Computed values

tetragonal CsKLi₂Se₂ in P4mm; r2SCAN+rVV10; VB1–VB2 splitting: 0.00 eV
monoclinic Na₂Lu(CO₃)(PO₄) in P2₁/m; r²SCAN; V_zz(Na): -0.91 ×10²¹ V/m²; electric field gradient asymmetry η at the sodium nucleus: 0.51; magnitude of the Na quadrupole coupling constant: 2.30 MHz; position of the highest-frequency peak in the sodium NQR spectrum: 1.20 MHz; V_zz(Lu): 18.0 ×10²¹ V/m²; electric field gradient asymmetry η at the lutetium nucleus: 0.14
F-43m BN(111)B on P4bm Ba2TiSi2O8(100); r2SCAN+rVV10; ideal work of separation (W_sep): 2.68 J/m²; minimum distance across the interface d_min: 1.38 angstrom; interfacial dipole: 2.60 eV
monoclinic Mo₃WSSe₇ in Pm; HSE06; computed band-gap energy: 1.3 eV
rhombohedral CuBe₄N₃ in R-3m; r2SCAN+rVV10; formation energy from the elements: -1.0 eV atom⁻¹
tetragonal PtAl₂In₂Ga in P-4m2; HSE06; elastic-constant Debye temperature T_D: 243.6 K
monoclinic Na₂VSiO₄(CO₃) in P2₁/m; r2SCAN+U; magnetic moment at the V site: 0.79 μB
rhombohedral CaScAu₄Ga₂ in R-3m; r²SCAN; V_zz(Ca): -0.08 ×10²¹ V/m²; electric field gradient asymmetry η at the calcium nucleus: 0.00; magnitude of the Ca quadrupole coupling constant: 0.075 MHz; position of the highest-frequency peak in the calcium NQR spectrum: 0.016 MHz; V_zz(Sc): -0.16 ×10²¹ V/m²; electric field gradient asymmetry η at the scandium nucleus: 0.00
cubic Al₄PN₃ in Pm-3m; GGA-PBEsol; formation energy from the elements: -0.6 eV atom⁻¹
rhombohedral Ba₂MnPdO₆ in R-3m; r2SCAN+U (remark: has imaginary modes); most negative phonon frequency: -109 cm⁻¹; highest phonon frequency ω_max: 688 cm⁻¹
orthorhombic La₃InO₆ in Cmc2₁; r²SCAN; vibrational Helmholtz free energy at 50 K: 50 meV/atom; vibrational Helmholtz free energy at 100 K: 48 meV/atom; vibrational Helmholtz free energy at 200 K: 35 meV/atom; vibrational Helmholtz free energy at 298 K: 13 meV/atom; vibrational Helmholtz free energy at 600 K: -92 meV/atom; vibrational Helmholtz free energy at 1000 K: -290 meV/atom
Co2NiCu3As3 in P63/mmc; r2SCAN+rVV10 (remark: the magnetic order is undecided); net spin moment: 0.0 μ_B/atom
monoclinic Ag₃NiF₆ in P2₁/c; r2SCAN+U shifted to the HSE06 gap; zero-frequency electronic refractive index: 2.11; ion-clamped dielectric constant: 4.46; refractive index at 589 nm: 2.00; long-wavelength birefringence: 0.452; birefringence at 589 nm: 0.852; direct absorption onset at α = 1 μm⁻¹: 1.69 eV
Nb4Ru5In in P4/mmm; r²SCAN; reflectance at a wavelength of 450 nm: 60 %; reflectance at a wavelength of 550 nm: 57 %; reflectance at a wavelength of 633 nm: 55 %; reflectance at a wavelength of 650 nm: 54 %
monoclinic Na₃GaB₄O₉ in P2₁/m; r²SCAN; average partial charge on sodium by Bader partitioning: 0.89 e; average partial charge on gallium by Bader partitioning: 1.95 e; average partial charge on boron by Bader partitioning: 2.42 e; average partial charge on oxygen by Bader partitioning: -1.59 e
monoclinic C₈H₆S₂ in P2₁/c; optB88-vdW (remark: doubtful: the k-points may have missed a band edge, or a crossing of bands); effective mass of electrons: 3.22 m_e
orthorhombic Ba₃AlF₉ in Pnma; r²SCAN; compression modulus: 55 GPa
monoclinic Li₃YSc₂Te₆ in C2/m; r2SCAN+rVV10; normalized first moment of the occupied Te 5p projected density of states about the VBM: -2.26 eV
tetragonal ordered Ba₀.₇₅Ca₀.₂₅F₂ in I4/mmm, at T = 300 K; r²SCAN; phononic part of the thermal conductivity: 2.4 W/m-K; κ_L (isotopically pure): 2.4 W/m-K; lattice thermal conductivity of a polycrystal with 100 nm grains: 1.7 W/m-K; lattice thermal diffusivity: 1.1 mm²/s; isochoric volumetric heat capacity: 2.11 MJ/(m³ K); heat-capacity-weighted anharmonic linewidth (% of frequency): 4.9
ZnHfN2 in P3m1; DD-r2SCANH with spin-orbit coupling; computed band-gap energy: 3.5 eV
trigonal Cs₄PrDy₂BiSeS₇(0001) surface in P3m1; r²SCAN; surface energy per unit area: 0.4 J/m²
Y1.792La0.208O3 in Ia-3, random alloy; r²SCAN; cell volume per atom: 15 Å3/atom
monoclinic CsRb₅Cl₆ in C2/m; r2SCAN+rVV10; average atomic basin volume of cesium from Bader analysis: 38.7 Å³; average atomic basin volume of rubidium from Bader analysis: 29.1 Å³; average atomic basin volume of chlorine from Bader analysis: 39.9 Å³
P-3m1 TiTe2(0001) on Pnnm CuSe2(010); r2SCAN+rVV10; ideal work of separation (W_sep): 0.302 J/m²; minimum distance across the interface d_min: 3.38 angstrom; contact potential V_c: -0.210 eV